Computed values

Compound & Space group & Case & Theory & Remark & Result \\
\hline
alpha-quartz GeO2 & P3121 & P on Ge's site & HSE & - & total spin moment for q = +1 0 μ_B \\
alpha-aluminium oxide & - & Cu–C defect pair (Cu$_\text{i}$–C$_\text{O}$) & HSE & C_O–Cu_i(+5) can rearrange into a lower defect; C_O–Cu_i(+5) may not be converged; the host may rearrange around C_O–Cu_i(+5); a level of C_O–Cu_i may be missing & total spin moment for q = +5 0 μ_B \\
monoclinic hafnium dioxide & - & In at the Hf position & HSE & the host may rearrange around In_Hf(+1) & total spin moment for q = +1 2 μ_B \\